Calculations on Y3Ir2Al3 [Pnma] with r2SCAN meta-GGA yield a states at the Fermi level of 0.76 per eV per atom.
Calculations on MgTi2Ir3 [P4/mmm] with r2SCAN meta-GGA yield a states at the Fermi level of 0.51 per eV per atom.
Calculations on LaCuAl11 [C2/m] with r2SCAN meta-GGA yield a states at the Fermi level of 0.41 per eV per atom.
Calculations on PtFeTi2 [P4/mmm] with r2SCAN meta-GGA yield a states at the Fermi level of 0.56 per eV per atom.
With r2SCAN meta-GGA, we obtain for Mn22GeC6 [P-1] a states at the Fermi level of 0.59 per eV per atom.
With r2SCAN meta-GGA, we obtain for Al5Zn2La [Immm] a states at the Fermi level of 0.48 per eV per atom.
With r2SCAN meta-GGA, we obtain for MgZrRh [Pnma] a states at the Fermi level of 0.66 per eV per atom.
With r2SCAN meta-GGA, we obtain for Ga6ZnCa2 [C2/m] a states at the Fermi level of 0.32 per eV per atom.
Calculations on Ni3Ca3Si2 [Pnma] with r2SCAN meta-GGA yield a states at the Fermi level of 0.53 per eV per atom.
With r2SCAN meta-GGA, we obtain for TiNi6Sn [P4/mmm] a states at the Fermi level of 0.29 per eV per atom.
Calculations on PtNi8Co6 [R-3] with r2SCAN meta-GGA yield a states at the Fermi level of 1.02 per eV per atom.
With r2SCAN meta-GGA, we obtain for Sc4Rh3Ge [Pmmm] a states at the Fermi level of 0.39 per eV per atom.
Calculations on ZrYBa2O6 [Fm-3m] with r2SCAN meta-GGA yield a states at the Fermi level of 0.50 per eV per atom.
With r2SCAN meta-GGA, we obtain for PdY2Ge3 [P6/mmm] a states at the Fermi level of 0.33 per eV per atom.
Calculations on Ga5Au3Ca2 [Cmc21] with r2SCAN meta-GGA yield a states at the Fermi level of 0.34 per eV per atom.
With r2SCAN meta-GGA, we obtain for Nb2Zn3Al3 [Pmmm] a states at the Fermi level of 0.28 per eV per atom.
With r2SCAN meta-GGA, we obtain for Ga2Mg2Ca [I4/mmm] a states at the Fermi level of 0.47 per eV per atom.
Calculations on Co2PtTe6 [P-31m] with r²SCAN+rVV10 yield a states at the Fermi level of 0.41 per eV per atom.
Calculations on Fe3Al [I4/mmm] with r2SCAN meta-GGA yield a states at the Fermi level of 0.51 per eV per atom.
Calculations on PtSrSi2 [R-3m] with r2SCAN meta-GGA yield a states at the Fermi level of 0.27 per eV per atom.
Calculations on PtPd2Ti [Amm2] with r2SCAN meta-GGA yield a states at the Fermi level of 0.28 per eV per atom.
With r2SCAN meta-GGA, we obtain for Mn2NbZr [P4/mmm] a states at the Fermi level of 0.91 per eV per atom.
With r2SCAN meta-GGA, we obtain for MgAgSn [I4/mmm] a states at the Fermi level of 0.32 per eV per atom.
Calculations on Ni3Hf2 [I4/mmm] with r2SCAN meta-GGA yield a states at the Fermi level of 0.47 per eV per atom.